We ran r2SCAN on yttrium gallium garnet (Ga5Y3O12) and found that its strongest infrared line is 324 cm-1, its strongest infrared line's intensity is 4911 km/mol, its total infrared intensity is 13957 km/mol and its highest polar longitudinal frequency is 717 cm-1.
When hexagonal Y4CaSi3O13 (space group P63, No. 173) is calculated with r2SCAN, the highest phonon frequency is 1050 cm-1, the mean phonon frequency is 422 cm-1, the Debye temperature of the mean phonon frequency is 809 K, the widest phonon gap is 271 cm-1, the zero point energy is 78.4 meV/atom and the isochoric specific heat at 298 K is 0.540 J/(g K).
When tetragonal SnIn22ZnO32 (space group P-42m, No. 111) is calculated with r²SCAN+rVV10, the volume is 14.0 Å³/atom.
When Pnma Sr2Sn(001) on F-43m GaP(100) is calculated with r²SCAN+rVV10, the work of separation is 1.24 J/m², the shortest distance across is 2.57 Å and the interface dipole is -1.62 eV.
We ran PBEsol on orthorhombic Ge2Sn5Si (space group Cmm2, No. 35) (under biaxial strain of +1.5% in the (001) plane) and found that its lowest optical phonon at the zone centre (negative if imaginary) is 41.25 cm⁻¹.
We ran r2SCAN on orthorhombic GaY3O6 (space group Cmc21, No. 36) and found that its highest phonon frequency is 693 cm-1, its highest longitudinal phonon frequency at gamma is 693 cm-1, its mean phonon frequency is 338 cm-1, its Debye temperature of the mean phonon frequency is 648 K, its widest phonon gap is 31 cm-1 and its zero point energy is 62.8 meV/atom.
We ran r2SCAN on orthorhombic PdIr3Ti4 (space group Pmma, No. 51) and found that its states at Fermi level with spin-orbit coupling is 0.83 per eV per atom.
We ran r2SCAN on Sr6HfO8 (space group Fm-3m) and found that its vibrational free energy (50 K) is 47 meV/atom, its vibrational free energy (100 K) is 45 meV/atom, its vibrational free energy (200 K) is 32 meV/atom, its vibrational free energy (298 K) is 11 meV/atom, its vibrational free energy (600 K) is -96 meV/atom and its vibrational free energy (1000 K) is -295 meV/atom.